wurtzite GaN was studied in Stillinger-Weber (force field), where its conventional cell volume equals 45.93 Å³ and its number of formula units Z equals 2.

Within r2SCAN+U, Ba1 O16 Ti8 [#82] is found to have a conventional cell volume (Z = 4) of 1226 Å³.

Ca1 Gd1 Ge2 Zn2 [#164] was studied in r2SCAN, where its conventional cell volume (Z = 1) equals 127.4 Å³.

Within LDA, RbBr [Pm-3m] is found to have a conventional cell volume (Z = 1) of 62.43 Å³.

rock salt InTe was studied in r2SCAN, where its conventional cell volume (8 atoms) equals 241.7 Å³.

Within r2SCAN, Mo3 Ni1 [#65] is found to have a conventional cell volume of 114.8 Å³ and a number of formula units Z of 2.

Cu1 O8 P2 Sr1 Zn1 [#2] was studied in r2SCAN, where its conventional cell volume (Z = 2) equals 303.2 Å³ and its volume per atom equals 11.66 Å³.

Within PBEsol+U, O4 Si1 Sn1 [#216] is found to have a conventional cell volume of 537.3 Å³, a number of atoms in the cell of 24 and a volume per atom of 22.39 Å³.

Within HSE06, Ga1 Mg3 N3 [#160] is found to have a conventional cell volume (hexagonal axes) of 253.5 Å³ and a number of atoms in the cell of 21.

Within optB88-vdW, K3NaN4Cl2 [Cm] is found to have a conventional cell volume (20 atoms) of 429.8 Å³ and a volume per atom of 21.49 Å³.

Within HSE06, Ni1 Ru1 Sr1 [#74] is found to have a conventional cell volume (12 atoms) of 214.8 Å³.

Within r2SCAN+D4, As3 In5 P2 [#119] is found to have a conventional cell volume of 541.6 Å³ and a number of atoms in the cell of 20.

Within r2SCAN, W2CrCu3 [Pma2] is found to have a conventional cell volume of 644.6 Å³ and a number of formula units Z of 8.

YMoB4 [P6/mmm] was studied in PBEsol, where its conventional cell volume equals 59.31 Å³, its number of atoms in the cell equals 6 and its volume per atom equals 9.884 Å³.

C17H22B10 [P-1] was studied in PET-OMat-S+D3(BJ) (machine-learned potential), where its conventional cell volume equals 891.4 Å³ and its number of formula units Z equals 2.

Within r2SCAN, LiGaH4 [I-4] is found to have a conventional cell volume (12 atoms) of 169.0 Å³.

Within r2SCAN+D3(BJ), PdTe2Br6 [P-1] is found to have a conventional cell volume of 299.4 Å³ and a number of atoms in the cell of 9.

Within LDA, Ca1 Pd2 Zr2 [#139] is found to have a conventional cell volume (Z = 2) of 218.7 Å³.

As1 Ga3 N1 P1 [#156] was studied in PBEsol, where its conventional cell volume equals 107.4 Å³ and its number of atoms in the cell equals 6.

Al1 Ga4 In1 Sb6 [#8] was studied in PBEsol, where its conventional cell volume equals 708.5 Å³, its number of formula units Z equals 2 and its volume per atom equals 29.52 Å³.

P3 S6 Sb1 [#26] was studied in r2SCAN+D3(BJ), where its conventional cell volume equals 431.9 Å³ and its number of formula units Z equals 2.

Be1 O3 Zn2 [#44] was studied in PET-MAD-S 1.6 (machine-learned potential), where its conventional cell volume equals 119.1 Å³ and its number of atoms in the cell equals 12.

Within SevenNet-0 (machine-learned potential), Zr10Al3Sb3 [P-62m] is found to have a conventional cell volume of 352.1 Å³ and a number of formula units Z of 1.

B2 Os7 Zn1 [#156] was studied in PBE, where its conventional cell volume equals 255.6 Å³ and its number of formula units Z equals 2.